Experimental results

| formula | bulk modulus [GPa], lab-measured |
|---|---|
| K (low temperature) | 3.8 |